* Ag4Zn3Al2 (space group P-1): r²SCAN unit cell volume (Z = 1) 141.2 Å³